DFT results

AlAs–InGaP (In content 37.5%) heterointerface, strained to GaAs (110) by HSE06+SOC -> electron barrier from the first layer into the second 0.079 eV, hole barrier from the first layer into the second -0.113 eV, calculated first layer's gap 1.969 eV, calculated second layer's gap 1.935 eV